Computed values

[r²SCAN+U and HSE06] CaGe2VO7 (C2): square of the largest thickness-shear coupling factor k = 28.7 %, largest effective e31 of a substrate-clamped film = 2.48 C/m2, maximum harvesting FOM (e31,f)²/(ε_0ε_r) = 26.8 GPa
[r²SCAN+rVV10 and r²SCAN] CuAu-ordered CuAlSe2 (P-4m2): square of the largest thickness-shear coupling factor k = 0.1 %, largest effective e31 of a substrate-clamped film = 0.03 C/m2, maximum harvesting FOM (e31,f)²/(ε_0ε_r) = 0.02 GPa
[r²SCAN+U and HSE06] yttrium chromate(V) (I4_122): square of the largest thickness-shear coupling factor k = 0.1 %, largest effective e31 of a substrate-clamped film = 0.15 C/m2, maximum harvesting FOM (e31,f)²/(ε_0ε_r) = 0.3 GPa
[r²SCAN and HSE06] Sr3O6As (Cmc2_1): square of the largest thickness-shear coupling factor k = 0.5 %, largest effective e31 of a substrate-clamped film = 0.23 C/m2, maximum harvesting FOM (e31,f)²/(ε_0ε_r) = 0.58 GPa